stannite-type Cu2CdSnS4 / MS0 / unit cell volume (Z = 2): 341.0 Å³
Ti2MnIr (P4/mmm) / PBE / volume of the unit cell: 56.18 Å³ / number of atoms in the cell: 4